Simulation summary

Q: What does r²SCAN+U give for BrCl2Pu [Cc, monoclinic]?
A: The net magnetization is 0.42 T.

Task: estimate the hybrid DFT (HSE06) result for Pt3TeO8 [P63mc].
Answer: calculated direct gap Eg^dir 1.57 eV, calculated SOC-corrected band gap 1.41 eV and calculated lowest direct bandgap including spin-orbit interaction 1.57 eV

Task: estimate the DFT (LDA) result for Au2Pb5 [R-3m, rhombohedral] (at 1.5 GPa).
Answer: DOS near EF (about ±0.2 eV) 0.523 states/eV per atom

Task: estimate the PBEsol+DMFT result for Cl6Mo [P-31m, trigonal] (at 2 GPa).
Answer: largest local d moment surviving at long times in the paramagnet 0.000 Bohr magnetons and maximum equal-time d-shell moment 1.700 Bohr magnetons